Crystal  Space group  Case  Method  Result  experimental value
TiPdPtZn  F-43m  -  r2SCAN  bare plasma frequency ωpl 4.27 eV; square root of the mean-square Fermi velocity 3.90 ×10⁵ m/s; electrical resistivity times electron MFP 11.0 ×10⁻¹⁶ Ω m²  -
IrNi2  C2/m  -  r2SCAN  mean atomic volume 12.0 Å³ per atom  -
AlAu4Ga3La2  P-4m2  -  r2SCAN  real part of the dielectric function at 633 nm -2.6; imaginary relative permittivity (2nk) at 633 nm 18  -
AgNO3  R3m  -  r2SCAN  formation energy relative to the convex hull 24 meV per atom; energy of cohesion 3.51 eV per atom; theoretical density 4.62 g/cm3  AgNO3 (Pbca): density = 4.35 g/cm³ (298 K)
CsRbMgCd2Te4  P212121  -  r2SCAN+rVV10  magnetization M 0.00 μ_B/atom  -
CoFeRh2(100) slab  I-4m2  7.3 Å thick film  PBEsol  magnetization M 1.29 μ_B/atom  -
SrV2O(PO4)2  Pnma  at 300 K  r2SCAN+U  lattice contribution to the thermal conductivity parallel to a 1.6 W/(m·K); phonon thermal conductivity along b 1.8 W/(m·K); lattice thermal conductivity κl in the c direction 1.4 W/(m·K)  -
MgNiO7P2  C2  -  PBEsol+U  highest polar LO phonon frequency 1203 cm⁻¹  -